Calculated properties

ordered Hf0.5Ti0.5N (P4/mmm) by r2SCAN meta-GGA => mean Bader charge (Hf) 2.14 e, mean Bader charge (Ti) 1.74 e, mean Bader charge (N) -1.94 e
TiMn3 (P3m1), neutral Mn vacancy (site 1 of 5), 36-atom cell by PBEsol+DMFT => largest lasting moment of a d shell in the paramagnet 2.829 μB, largest instantaneous moment of a d shell 3.197 μB
(100) NiZnP4O12 surface (C2/c), terminated by O (out of PO) over half a layer of Ni, O, P (out of PO) and O, from the bulk band edges by r2SCAN+U => surface ionization energy 9.03 eV
Fe2Ca3O7 (Cmc2_1), neutral Ca vacancy, site 8b at 0.19 0.24 0.06, Ca-rich by r2SCAN+U => unrelaxed formation energy 9.48 eV, change of net moment -2 μB
yavapaiite-type BaTiP2O8 by r2SCAN shifted to the HSE06 gap => onset of direct absorption at 1 per μm 4.59 eV, calculated onset above band gap 0.14 eV, onset of direct absorption at 10 per μm 4.89 eV, direct absorption at 589 nm 0.00 per μm, efficiency of an ideal solar cell 0.5 μm thick by direct absorption 0.0 %
Cd2Pd (P-3m1) by SevenNet-0 (machine-learned potential) => energy of formation -0.22 eV/atom
Mn16O31Se (Fmm2) by r2SCAN+U (remark: the magnetic order is undecided) => largest atomic moment 2.77 μB, magnetisation 0.91 T, size of the spin polarisation at Fermi level 100 %, lead of parallel spins over the best other order -7 meV per magnetic atom
β-Al0.5Ga1.5O3/β-Al1.5In0.25Ga0.25O3 on β-AlGaO3(−201) by a dielectric-dependent hybrid + SOC (remark: this method failed a lab check: barrier for holes) => hole barrier from the first layer into the second 0.0908 eV
BeNaSb (P6_3/mmc), temperature: 900, bands: hse06, carriers: electrons, doping: 19 by phonons at Γ and the response to a field (r2SCAN+rVV10) => static permittivity, as AMSET was given it 12.4, polar phonon's effective energy 24 meV
AlGaZn3Se6 (R3), substitutional Mg on the Al site, in the growth that favours it most by r2SCAN with HSE06 band edges (remark: further charges may be stable) => formation energy with Fermi level in mid gap 0.03 eV
Au2Nb3 (I4/mmm) by r2SCAN meta-GGA => bulk modulus 187 GPa
KMgSb (P4/nmm), holes by r2SCAN + SOC => Seebeck coefficient at 900 K (doping 1e+18 per cm³) 653 μV/K, Seebeck coefficient at 900 K (doping 1e+19 per cm³) 456 μV/K, Seebeck coefficient at 900 K (doping 1e+20 per cm³) 264 μV/K, Seebeck coefficient at 900 K (doping 1e+21 per cm³) 110 μV/K